crystal  space group  method  V/N [Å³/atom]
CuAl₅  I4/mcm, tetragonal  SG4  16.1
ordered Cs₀.₅Rb₁.₅Te  P4̄m2, tetragonal  r2SCAN+rVV10  52.7
Mn₂VS₄  P1̄, triclinic  DFT-r2SCAN  17.5
Lu₂BiO₂  I4/mmm, tetragonal  MACE-MPA-0 (machine-learned potential)  19.0